[PBEsol] Al2Se3 (Imm2): lowest optical phonon at the zone centre (negative if imaginary) = 50.75 cm⁻¹, mean linear thermal expansion coefficient at 300 K = 8.695 10⁻⁶/K, mean Grüneisen parameter at 300 K = 0.531, heat capacity at constant pressure at 300 K = 112.95 J/(mol K), entropy at 298.15 K = 162.00 J/(mol K) [experimental value: Al2Se3 (phase not stated): heat capacity = 28.195 cal/(mol K) (298 K), standard entropy = 157 J/(mol K) (298 K)]
[PBEsol+DMFT] WCr2PtC (tungsten chromium platinum carbide) (P4/mmm, #123), using the WCr2PtN cell parameters: electronic heat capacity coefficient γ = 24.015 mJ/(mol K²)
[r2SCAN] TiNiAl2 (P4/mmm): energy above hull = 14 meV/atom, cohesive energy = 4.71 eV/atom, states at Fermi level = 0.44 per eV per atom, unenhanced Sommerfeld coefficient = 4.16 mJ/(mol K²), density = 4.82 g/cm³
[r2SCAN] Ca4OCl6 (P63mc): vibrational entropy (50 K) = 33 J/(mol K), vibrational entropy (100 K) = 114 J/(mol K), vibrational entropy (200 K) = 255 J/(mol K), vibrational entropy (298 K) = 353 J/(mol K), vibrational entropy (600 K) = 537 J/(mol K), vibrational entropy (1000 K) = 675 J/(mol K)
[r2SCAN] Sc2Co3Ge (P63/mmc): energy above hull = 15 meV/atom, cohesive energy = 4.82 eV/atom, states at Fermi level = 0.51 per eV per atom, unenhanced Sommerfeld coefficient = 7.20 mJ/(mol K²), density = 6.51 g/cm³
[r2SCAN] AgAu3ZnGa intermetallic (P2_1/m, #11): energy above hull = 78 meV/atom, cohesive energy = 3.01 eV/atom, states at Fermi level = 0.26 per eV per atom, unenhanced Sommerfeld coefficient = 3.72 mJ/(mol K²), density = 13.73 g/cm³, formation energy with spin-orbit coupling = -0.106 eV/atom
[r2SCAN] Er2Fe2Si2C (C2/m, #12): energy above hull = 0.0 meV/atom, states at Fermi level = 0.34 per eV per atom, unenhanced Sommerfeld coefficient = 5.60 mJ/(mol K²), density = 8.04 g/cm³, net moment without 4f moments = 0.00 μB per formula unit
[r2SCAN] Th2Hg intermetallic (I4/mcm, #140): energy above hull = 0.0 meV/atom, cohesive energy = 4.32 eV/atom, states at Fermi level = 1.05 per eV per atom, unenhanced Sommerfeld coefficient = 7.44 mJ/(mol K²), density = 12.42 g/cm³, formation energy with spin-orbit coupling = -0.261 eV/atom
[r2SCAN] Y4Mg3Pt2 (P2/m): energy above hull = 46 meV/atom, cohesive energy = 4.33 eV/atom, states at Fermi level = 0.69 per eV per atom, unenhanced Sommerfeld coefficient = 14.67 mJ/(mol K²), density = 5.96 g/cm³, formation energy with spin-orbit coupling = -0.661 eV/atom
[r2SCAN] BaAg3Au intermetallic (I4mm, #107): energy above hull = 56 meV/atom, cohesive energy = 3.11 eV/atom, states at Fermi level = 0.29 per eV per atom, unenhanced Sommerfeld coefficient = 3.45 mJ/(mol K²), density = 8.90 g/cm³, formation energy with spin-orbit coupling = -0.291 eV/atom
[r2SCAN+rVV10] Pb3EuCl8 (lead europium chloride) (R-3m, #166): energy above hull = 103 meV/atom, cohesive energy = 3.56 eV/atom, states at Fermi level = 0.26 per eV per atom, unenhanced Sommerfeld coefficient = 7.3 mJ/(mol K²), density = 4.88 g/cm³, formation energy with spin-orbit coupling = -1.635 eV/atom
[self-consistent phonons (a learned potential corrected by r2SCAN, on DFT's structure as the potential relaxed it when warm)] Pt2In3 intermetallic (P3m1, #156), temperature: 300: vibrational entropy at 300 K by SCPH in a potential corrected to r2SCAN = 220.5 J/(mol K), temperature from which it is stable by SCPH in a potential corrected to r2SCAN = 0.0 K, anharmonicity σ, without zero-point motion, at 300 K by SCPH in a potential corrected to r2SCAN = 0.29
[PBEsol+DMFT] ordered Nb0.5Ta0.5W0.5Mo0.5 (Cmm2, #35): electronic heat capacity coefficient γ = 3.220 mJ/(mol K²)
[r2SCAN] NbV2Rh intermetallic (P4_2/mmc, #131): energy above hull = 77 meV/atom, cohesive energy = 5.58 eV/atom, states at Fermi level = 0.61 per eV per atom, unenhanced Sommerfeld coefficient = 5.76 mJ/(mol K²), density = 8.41 g/cm³
[r2SCAN] Zr4CoPdAs2 (zirconium cobalt palladium arsenide) (Pm, #6): energy above hull = 62 meV/atom, cohesive energy = 5.55 eV/atom, states at Fermi level = 0.54 per eV per atom, unenhanced Sommerfeld coefficient = 10.24 mJ/(mol K²), density = 7.66 g/cm³
[r2SCAN] Sc2Co3Cu (R-3m): energy above hull = 0.0 meV/atom, cohesive energy = 4.63 eV/atom, states at Fermi level = 0.54 per eV per atom, unenhanced Sommerfeld coefficient = 7.62 mJ/(mol K²), density = 6.51 g/cm³